- AgCd₂GaSe₂S₂ in Fmm2: DFT (LDA) mean atomic volume 23.9 Å³ per atom
- BaGd₂Se₄ in Pnma: r2SCAN+rVV10 mean atomic volume 29.2 Å³ per atom
- MgAl₂Se₂S₂ in P-4, superlattice with a 2 + 2 repeat: DFT-r2SCAN mean atomic volume 23.7 Å³ per atom
- LaPd₂Si₂ in I4/mmm: DFT-r2SCAN mean atomic volume 18.3 Å³ per atom
- Sc₄BiPSe₂ in P2/m: DFT-r2SCAN mean atomic volume 21.7 Å³ per atom
- MgZn₅S₂Se₂Te₂ in P1: DFT-r2SCAN mean atomic volume 24.0 Å³ per atom
- CaCoIO₆ in P312: DFT-r2SCAN mean atomic volume 12.1 Å³ per atom
- Nb₆OsPt in Pm-3: DFT-r2SCAN mean atomic volume 17.2 Å³ per atom
- NaLi₃B₂F₁₀ in C2/m, -0.5% (001) biaxial strain: HISS mean atomic volume 10.9 Å³ per atom
- FeGa₂F₉ in P-3m1: r2SCAN+U mean atomic volume 13.7 Å³ per atom
- Sr3Pt2Cu4 in C2/m: DFT-r2SCAN mean atomic volume 22.2 Å³ per atom
- BaSrZrPdO₆ in F-43m: mBEEF mean atomic volume 13.4 Å³ per atom